First-principles data

crystal  space group  case  functional  remark  result
strontium hypophosphite  C2/c  evaluated at temperature T = 300 K  r2SCAN+rVV10  -  lattice part of the thermal conductivity along c 4.0 W m⁻¹ K⁻¹
ordered In₀.₅Al₀.₅N  Pmc2₁  negative charge carriers (e⁻)  HSE06+SOC  -  max. power factor/τ (T = 300 K) 1.9 ×10¹⁰ W/(m K² s); max. power factor/τ (T = 600 K) 5.2 ×10¹⁰ W/(m K² s); max. power factor/τ (T = 900 K) 9.4 ×10¹⁰ W/(m K² s)
bismuth tellurochloride  P6₃mc  atomically thin sheet, 1 layer thick  rev-vdW-DF2  -  energy of cleavage 0.27 J/m2
calcium cobalt boride (CaCoB₄)  Pbam  -  DFT-r2SCAN  -  ε″ (interband, 0.5 eV) 14; ε″ (interband, 0.75 eV) 15; ε″ (interband, 1 eV) 15; ε″ (interband, 1.25 eV) 12; ε″ (interband, 1.5 eV) 14; ε″ (interband, 2 eV) 16
barium phosphide (BaP₁₀)  Cmc2₁  -  DFT-r2SCAN  -  m*_h,∥c 0.78 m_e; hole effective mass along b 0.86 m_e; hole effective mass along the a axis 2.0 m_e
intermetallic BaMg₃Rh₂  Cmcm  -  DFT-r2SCAN  -  ε″ (interband, 0.5 eV) 66; ε″ (interband, 0.75 eV) 39; ε″ (interband, 1 eV) 29; ε″ (interband, 1.25 eV) 26; ε″ (interband, 1.5 eV) 20; ε″ (interband, 2 eV) 18
cesium rubidium beryllium arsenide (Cs₂Rb₂BeAs₂)  R3̄m  -  DFT-HSE06  -  hole effective mass m_h* harmonically averaged over directions 1.370 m_e; Hill-averaged shear modulus G_H 5.32 GPa; Young's modulus (Voigt–Reuss–Hill average) 14.15 GPa; elastic modulus C11 23.47 GPa; elastic modulus C12 9.95 GPa; elastic modulus C13 6.88 GPa
defect chalcopyrite HgAl₂Se₄  I4̄  antisite mercury on the aluminum sublattice, Wyckoff position 2b at (0, 0, 0.5)  r2SCAN with HSE06 band edges  further charges may be stable  E(+3/+1) - E_VBM 0.34 eV; E_CBM - E(+3/+1) 2.07 eV; E(0/-1) - E_VBM 0.78 eV; E_CBM - E(0/-1) 1.63 eV
melt-quenched amorphous Ga₁₀Ge₅Sb₅Te₈₀  -  -  a learned potential  -  density ρ 5.595 g/cm3; atomic number density ρ_0 28.367 atoms/nm³; mean coordination number ⟨r⟩ 2.671
barium iron oxide (Ba₄Fe₃O₁₀)  Cmce  -  r2SCAN+U  -  ΔE_hull 13 meV/atom; density ρ 6.02 g/cm3
intermetallic CaPdGa₁₁  C2/m  -  DFT-r2SCAN  -  V_zz at the Ca nucleus 1.98 ×10²¹ V/m²; EFG asymmetry parameter η at the Ca site 0.14; magnitude of the Ca quadrupole coupling constant 1.96 MHz; highest pure quadrupole resonance frequency of calcium 0.418 MHz
Sc6Pd5  Cmmm  -  DFT-r2SCAN  -  perceptual lightness L* 75; CIELAB a* 0.00; CIE 1976 b* coordinate 29; C* (CIELAB color) 29
CsRb2Ge2Cl7  C2/m  -  r2SCAN+rVV10  -  ΔE_hull 22 meV/atom; atomization energy per atom 3.32 eV/atom; density ρ 3.12 g/cm3
intermetallic Mg₄IrPtSn₂  P6̄m2  193Ir Mössbauer spectrum  DFT-r2SCAN  -  δ_IS (Ir, rel. to Ir metal) -0.06 mm/s
tantalum copper phosphide (Ta₆CuP₂)  P6̄2m  -  DFT-PBEsol  -  formation energy -0.39 eV/atom
ordered Ta₀.₅Nb₀.₅N  Pm  -  DFT-r2SCAN  -  V/N 11.4 A^3/atom
Ba₂SrZr₂SnO₉  P3̄m1  -  DFT-HSE06  -  calculated bandgap energy 5.53 eV
Li₂Ni₁₉Si₆O₃₂  R3m  -  harmonic phonons (r2SCAN, with PBEsol+U's Born charges)  -  ZPVE (r²SCAN) 75.1 meV/atom; maximum phonon frequency (r2SCAN) 1028 cm-1; lowest r2SCAN vibrational frequency among modes that double the unit cell (negative for an imaginary mode) 37 cm-1; ω_upper/ω_lower of the lowest phonon gap (r2SCAN, 1 if none) 1.05
C₁₄H₁₂CdN₄O₂S₂  P1̄  -  r2SCAN+rVV10  -  average partial charge on cadmium by Bader partitioning 1.22 e; average partial charge on carbon by Bader partitioning 0.33 e; average partial charge on oxygen by Bader partitioning -1.16 e; average partial charge on nitrogen by Bader partitioning -1.36 e; average partial charge on hydrogen by Bader partitioning 0.13 e; average partial charge on sulfur by Bader partitioning 0.14 e
Sr₄Ir₂Pt₂C₃N  Fmmm  -  DFT-r2SCAN  -  min. optical phonon freq. at Γ (imag. as negative) 53.47 cm-1
scandium ruthenium silicide (Sc₂Ru₅Si₃)  Cmc2₁  -  DFT-r2SCAN  -  ρλ figure of merit along the worst transport axis 51.8 ×10⁻¹⁶ Ω m²
copper zinc silicide (Cu₆Zn₅Si)  Cmmm  -  DFT-r2SCAN  -  ε″ (interband, 3 eV) 14; ε″ (interband, 5 eV) 6.0
YZn4Ga2  Cmmm  at 5 GPa  PET-OMat-S (machine-learned potential)  -  B_0 98 GPa
Pd3Au  Imm2  -  DFT-r2SCAN  -  mean Pd Bader volume 15.2 Å³; mean Au Bader volume 17.0 Å³